With hybrid DFT (HSE06), we obtain for TaRuCoZn [F-43m, cubic] (remark: doubtful: it includes the strain energy of another functional's geometry) a ΔHf of -0.3 eV/atom.
With DFT-PBEsol, we obtain for Pb2ZrHfO6 [P4mm, tetragonal] an electron effective mass of 0.32 m₀.
With r2SCAN with HSE06 band edges, we obtain for a F-on-O substitution in dmitryivanovite (monocalcium aluminate) (4e (0.49, 0.66, 0.56), under optimal growth conditions for forming this defect) an E_f(q = +1, EF = E_VBM) of -3.32 eV and an E_f(q = -1, EF = E_VBM) of 7.62 eV.
Calculations on ZnInGa4 [C2/m, monoclinic] with DFT (r2SCAN) yield a shortest Zn–Zn distance of 2.53 Å, a Zn–Ga nearest-neighbor distance of 2.57 Å, a shortest Ga–Ga distance of 2.62 Å and an In–Ga nearest-neighbor distance of 2.90 Å.
With hybrid DFT (HSE06), we obtain for Li in an interstitial position in rock salt strontium sulfide [Fm-3m, cubic] an E(+/0) - E_VBM of 3.39 eV and an E_CBM - E(+/0) of 0.05 eV.
With DFT (r2SCAN), we obtain for La4Co3In16 [P4/mmm, tetragonal] an electric field gradient Vzz at La of -3.26 ×10²¹ V/m², an EFG asymmetry parameter η at the La site of 0.66, a magnitude of CQ(La) of 16.2 MHz and a highest pure quadrupole resonance frequency of lanthanum of 3.32 MHz.
Calculations on SrCuCo2F8 [Cmmm, orthorhombic] with HISS yield a magnetic moment per atom of 0.6 μB per atom.
Calculations on cobalt monogermanide (CoGe) [F-43m, cubic] with PBEsol+DMFT yield a largest persistent d-electron local moment in the paramagnet of 0.156 μ_B, a largest unscreened (instantaneous) d-shell local moment of 1.396 μ_B and a quasiparticle mass enhancement of 1.360.
Calculations on CuCdAlS3 [C2221, orthorhombic] (elements: metals) with hybrid DFT (HSE06) yield a formation energy of the most stable exchange antisite pair of 0.23 eV.
With DFT (r2SCAN), we obtain for Ba2MgReN4 [P21/m, monoclinic] (at 600 kelvin) a third-order force as a percentage of the second-order force for classical thermal displacements of 24, a percentage contribution of four-phonon processes to the scattering of heat-carrying phonons of 10 and a percentage of lattice thermal conductivity from wave-like tunnelling of 10.
With r2SCAN+rVV10 with HSE06 band edges, we obtain for Hg on the Cd site in Hg3CdS4 [Pmn21, orthorhombic] (optimal growth conditions for forming the defect) an E_f(q = +2, EF = E_VBM) of 0.10 eV and an E_f(q = 0, EF = E_VBM) of 0.07 eV.
Calculations on the H-Be pair (H_i–Be_Ga) in zinc blende gallium antimonide [F-43m, cubic] with DFT (r2SCAN) yield a pairing energy (positive means attraction) for (Be_Ga–H_i)⁰ from Be_Ga⁻ + H_i⁺ of 0.49 eV.